Computed values

1. V4NbN2 (C2/m, No. 12): DFT-r2SCAN real relative permittivity (n² − k²) at 633 nm 0.09, optical dielectric constant (imaginary part, 633 nm) 29
2. Ti4InN3 (P63/mmc, No. 194): DFT-r2SCAN ħω_p,a 1.6 eV, plasma energy along the c axis 1.9 eV
3. ZnCa2BaF8 (P-1, No. 2): DFT-r2SCAN density-of-states mass of conduction electrons 0.60 m₀, conduction-band effective DOS at 300 K 1.2e+19 cm⁻³, gap to the next-higher conduction band 1.49 eV, effective mass (holes) 6.6 m₀, valence-band density-of-states effective mass 7.8 m₀, Nv at 300 K 5.5e+20 cm⁻³
4. K2Cs (P63/mmc, No. 194): DFT-r2SCAN Cs-site Vzz -0.34 ×10²¹ V/m², Cs quadrupolar asymmetry parameter ηQ 0.00, Cs NQCC (absolute value) 0.028 MHz, highest zero-field quadrupole resonance frequency of the Cs nuclei 0.006 MHz
5. MnCu4S4 (I-42m, No. 121): r2SCAN + SOC sulfur orbital moment m_orb for S ∥ c -0.003 μ_B, μ_orb of S (spins ∥ a) -0.003 μ_B
6. FrScSe2O8 (P-3, No. 147), V_O defect, Wyckoff 2d, x = 1/3, y = 2/3, z = 0.13, equilibrium with the decomposition phases: r2SCAN with HSE06 band edges (remark: further charges may be stable) formation energy with the Fermi level at midgap 0.21 eV
7. NiLaCa2 (P4mm, No. 99): DFT-r2SCAN mean atomic volume 31 Å^3/atom
8. HoTiGe (P4/nmm): DFT-r2SCAN Ti-site Vzz -0.43 ×10²¹ V/m², Ti quadrupolar asymmetry parameter ηQ 0.00, Ti NQCC (absolute value) 2.55 MHz, highest zero-field quadrupole resonance frequency of the Ti nuclei 0.547 MHz, Ge-site Vzz 1.39 ×10²¹ V/m², Ge quadrupolar asymmetry parameter ηQ 0.00